Computed values

Crystal  Space group  Theory  Remark  Result
MnCoB  Pmma  DFT-r2SCAN  -  11 component of the elastic stiffness tensor in Voigt notation 428 GPa; 12 component of the elastic stiffness tensor in Voigt notation 153 GPa; 13 component of the elastic stiffness tensor in Voigt notation 128 GPa; 22 component of the elastic stiffness tensor in Voigt notation 354 GPa; 23 component of the elastic stiffness tensor in Voigt notation 164 GPa; 33 component of the elastic stiffness tensor in Voigt notation 458 GPa
Sn3BaS4  Pm  r2SCAN+rVV10  -  46 component of the elastic stiffness tensor in Voigt notation -0.6 GPa
Pb3Sr5  I4/mcm  DFT-r2SCAN  -  11 component of the elastic stiffness tensor in Voigt notation 54.2 GPa; 12 component of the elastic stiffness tensor in Voigt notation 16.1 GPa; 13 component of the elastic stiffness tensor in Voigt notation 16.7 GPa; 33 component of the elastic stiffness tensor in Voigt notation 35.7 GPa; 44 component of the elastic stiffness tensor in Voigt notation 18.4 GPa; 66 component of the elastic stiffness tensor in Voigt notation 28.1 GPa
InBa3As3  Pnma  r2SCAN+rVV10  -  11 component of the elastic stiffness tensor in Voigt notation 53.0 GPa; 12 component of the elastic stiffness tensor in Voigt notation 26.8 GPa; 13 component of the elastic stiffness tensor in Voigt notation 21.1 GPa; 22 component of the elastic stiffness tensor in Voigt notation 73.9 GPa; 23 component of the elastic stiffness tensor in Voigt notation 20.8 GPa; 33 component of the elastic stiffness tensor in Voigt notation 52.4 GPa
Zn10MgLa  Pmmm  DFT-r2SCAN  -  44 component of the elastic stiffness tensor in Voigt notation 23.3 GPa; 55 component of the elastic stiffness tensor in Voigt notation 37.0 GPa; 66 component of the elastic stiffness tensor in Voigt notation 55.7 GPa
Sc3Ge4  Cmcm  DFT-r2SCAN  -  11 component of the elastic stiffness tensor in Voigt notation 150 GPa; 12 component of the elastic stiffness tensor in Voigt notation 56.4 GPa; 13 component of the elastic stiffness tensor in Voigt notation 60.1 GPa; 22 component of the elastic stiffness tensor in Voigt notation 174 GPa; 23 component of the elastic stiffness tensor in Voigt notation 55.8 GPa; 33 component of the elastic stiffness tensor in Voigt notation 148 GPa
Lu2MoO6  I-42m  DFT-r2SCAN  -  11 component of the elastic stiffness tensor in Voigt notation 182 GPa; 12 component of the elastic stiffness tensor in Voigt notation 128 GPa; 13 component of the elastic stiffness tensor in Voigt notation 111 GPa; 33 component of the elastic stiffness tensor in Voigt notation 236 GPa; 44 component of the elastic stiffness tensor in Voigt notation 40.7 GPa; 66 component of the elastic stiffness tensor in Voigt notation 99.7 GPa
InCu6O8  Fm-3m  DFT-r2SCAN  -  11 component of the elastic stiffness tensor in Voigt notation 201 GPa; 12 component of the elastic stiffness tensor in Voigt notation 125 GPa; 44 component of the elastic stiffness tensor in Voigt notation 43.5 GPa
La3Al2  Immm  DFT-r2SCAN  -  11 component of the elastic stiffness tensor in Voigt notation 92.1 GPa; 12 component of the elastic stiffness tensor in Voigt notation 30.6 GPa; 13 component of the elastic stiffness tensor in Voigt notation 29.5 GPa; 22 component of the elastic stiffness tensor in Voigt notation 109 GPa; 23 component of the elastic stiffness tensor in Voigt notation 31.5 GPa; 33 component of the elastic stiffness tensor in Voigt notation 54.5 GPa
C34H18O20Sr5  P-1  r2SCAN+rVV10  -  44 component of the elastic stiffness tensor in Voigt notation 10.4 GPa; 55 component of the elastic stiffness tensor in Voigt notation 10.1 GPa; 66 component of the elastic stiffness tensor in Voigt notation 14.2 GPa; 14 component of the elastic stiffness tensor in Voigt notation 2.4 GPa; 15 component of the elastic stiffness tensor in Voigt notation 2.4 GPa; 16 component of the elastic stiffness tensor in Voigt notation 2.7 GPa
Pd9NbY2  P4/mmm  DFT-r2SCAN  -  11 component of the elastic stiffness tensor in Voigt notation 241 GPa; 12 component of the elastic stiffness tensor in Voigt notation 117 GPa; 13 component of the elastic stiffness tensor in Voigt notation 118 GPa; 33 component of the elastic stiffness tensor in Voigt notation 233 GPa; 44 component of the elastic stiffness tensor in Voigt notation 85.3 GPa; 66 component of the elastic stiffness tensor in Voigt notation 90.9 GPa
TiCrAg  P4/nmm  DFT-r2SCAN  -  11 component of the elastic stiffness tensor in Voigt notation 230 GPa; 12 component of the elastic stiffness tensor in Voigt notation 37.0 GPa; 13 component of the elastic stiffness tensor in Voigt notation 77.6 GPa; 33 component of the elastic stiffness tensor in Voigt notation 147 GPa; 44 component of the elastic stiffness tensor in Voigt notation 67.4 GPa; 66 component of the elastic stiffness tensor in Voigt notation 44.0 GPa
BaZnOS  Cmcm  DFT-r2SCAN  -  11 component of the elastic stiffness tensor in Voigt notation 136 GPa; 12 component of the elastic stiffness tensor in Voigt notation 56.1 GPa; 13 component of the elastic stiffness tensor in Voigt notation 22.2 GPa; 22 component of the elastic stiffness tensor in Voigt notation 101 GPa; 23 component of the elastic stiffness tensor in Voigt notation 30.7 GPa; 33 component of the elastic stiffness tensor in Voigt notation 149 GPa
C10H16O4S2  P-1  r2SCAN+rVV10  -  45 component of the elastic stiffness tensor in Voigt notation 4.1 GPa; 46 component of the elastic stiffness tensor in Voigt notation 0.5 GPa; 56 component of the elastic stiffness tensor in Voigt notation -0.5 GPa
VCuBi2O7  P-1  DFT-r2SCAN  -  24 component of the elastic stiffness tensor in Voigt notation 19.6 GPa; 25 component of the elastic stiffness tensor in Voigt notation 20.8 GPa; 26 component of the elastic stiffness tensor in Voigt notation 6.2 GPa; 34 component of the elastic stiffness tensor in Voigt notation 5.7 GPa; 35 component of the elastic stiffness tensor in Voigt notation 12.6 GPa; 36 component of the elastic stiffness tensor in Voigt notation 0.6 GPa
InBi2O4F  C2/m  DFT-r2SCAN  elastically unstable  11 component of the elastic stiffness tensor in Voigt notation 142 GPa; 12 component of the elastic stiffness tensor in Voigt notation 61.9 GPa; 13 component of the elastic stiffness tensor in Voigt notation 67.8 GPa; 22 component of the elastic stiffness tensor in Voigt notation 231 GPa; 23 component of the elastic stiffness tensor in Voigt notation 75.5 GPa; 33 component of the elastic stiffness tensor in Voigt notation 178 GPa
Y3FeAg  P21/m  DFT-r2SCAN  -  44 component of the elastic stiffness tensor in Voigt notation 31.9 GPa; 55 component of the elastic stiffness tensor in Voigt notation 17.5 GPa; 66 component of the elastic stiffness tensor in Voigt notation 25.6 GPa; 15 component of the elastic stiffness tensor in Voigt notation -7.5 GPa; 25 component of the elastic stiffness tensor in Voigt notation 0.4 GPa; 35 component of the elastic stiffness tensor in Voigt notation 6.2 GPa
C8H22Br2Si3  C2/c  r2SCAN+rVV10  -  44 component of the elastic stiffness tensor in Voigt notation 5.4 GPa; 55 component of the elastic stiffness tensor in Voigt notation 4.3 GPa; 66 component of the elastic stiffness tensor in Voigt notation 4.3 GPa; 15 component of the elastic stiffness tensor in Voigt notation 3.2 GPa; 25 component of the elastic stiffness tensor in Voigt notation 0.4 GPa; 35 component of the elastic stiffness tensor in Voigt notation -2.8 GPa
CaPdPt2  R-3m  DFT-r2SCAN  -  11 component of the elastic stiffness tensor in Voigt notation 250 GPa; 12 component of the elastic stiffness tensor in Voigt notation 112 GPa; 13 component of the elastic stiffness tensor in Voigt notation 94.5 GPa; 33 component of the elastic stiffness tensor in Voigt notation 249 GPa; 44 component of the elastic stiffness tensor in Voigt notation 47.6 GPa; 14 component of the elastic stiffness tensor in Voigt notation 9.0 GPa
Al3AuCo2Zr3  P-62m  DFT-r2SCAN  -  11 component of the elastic stiffness tensor in Voigt notation 247 GPa; 12 component of the elastic stiffness tensor in Voigt notation 70.8 GPa; 13 component of the elastic stiffness tensor in Voigt notation 106 GPa; 33 component of the elastic stiffness tensor in Voigt notation 199 GPa; 44 component of the elastic stiffness tensor in Voigt notation 104 GPa
Tl2AgCuSe4  I-4  r2SCAN+rVV10  -  11 component of the elastic stiffness tensor in Voigt notation 63.5 GPa; 12 component of the elastic stiffness tensor in Voigt notation 49.0 GPa; 13 component of the elastic stiffness tensor in Voigt notation 48.1 GPa; 33 component of the elastic stiffness tensor in Voigt notation 66.5 GPa; 44 component of the elastic stiffness tensor in Voigt notation 20.8 GPa; 66 component of the elastic stiffness tensor in Voigt notation 23.1 GPa
SnFe5  C2/m  DFT-r2SCAN  -  11 component of the elastic stiffness tensor in Voigt notation 299 GPa; 12 component of the elastic stiffness tensor in Voigt notation 55.3 GPa; 13 component of the elastic stiffness tensor in Voigt notation 101 GPa; 22 component of the elastic stiffness tensor in Voigt notation 288 GPa; 23 component of the elastic stiffness tensor in Voigt notation 120 GPa; 33 component of the elastic stiffness tensor in Voigt notation 233 GPa
MoY3B7  Cmcm  DFT-r2SCAN  -  11 component of the elastic stiffness tensor in Voigt notation 331 GPa; 12 component of the elastic stiffness tensor in Voigt notation 90.2 GPa; 13 component of the elastic stiffness tensor in Voigt notation 81.0 GPa; 22 component of the elastic stiffness tensor in Voigt notation 318 GPa; 23 component of the elastic stiffness tensor in Voigt notation 88.9 GPa; 33 component of the elastic stiffness tensor in Voigt notation 385 GPa
C18H10Cl8CuF4N2S2  P-1  r2SCAN+rVV10  -  44 component of the elastic stiffness tensor in Voigt notation 7.0 GPa; 55 component of the elastic stiffness tensor in Voigt notation 6.2 GPa; 66 component of the elastic stiffness tensor in Voigt notation 6.5 GPa; 14 component of the elastic stiffness tensor in Voigt notation 1.2 GPa; 15 component of the elastic stiffness tensor in Voigt notation 1.4 GPa; 16 component of the elastic stiffness tensor in Voigt notation 0.2 GPa